DFT results

formula, space group, method, volume of the conventional unit cell [Å³], number of atoms in the cell
manganese phosphorus trisulfide (MnPS₃), C2/m, r2SCAN+rVV10, 408.6, 20